Computed values

compound	space group	method	result
Cs2Mn3ScF12	R-3m, rhombohedral	r2SCAN + spin-orbit coupling	magnetic anisotropy constant 0.23 MJ/m³; magnetic anisotropy energy 0.15 meV per magnetic atom; magnetic hardness parameter 1.02; bound on the energy product 56 kJ/m³; spin magnetisation 0.53 T
Ni9CuZn2	P4/mmm, tetragonal	r2SCAN + spin-orbit coupling	magnetic anisotropy constant 0.28 MJ/m³; magnetic anisotropy energy 0.025 meV per magnetic atom; magnetic anisotropy field 1.7 T; magnetic hardness parameter 1.47; bound on the energy product 32 kJ/m³; spin magnetisation 0.40 T
YFe2BC	Cmcm	r2SCAN + spin-orbit coupling	magnetic anisotropy constant 1.32 MJ/m³; magnetic anisotropy energy 0.25 meV per magnetic atom
Cd3MnTe4	Pmm2, orthorhombic	r2SCAN + spin-orbit coupling	magnetic anisotropy constant 0.037 MJ/m³; magnetic anisotropy energy 0.063 meV per magnetic atom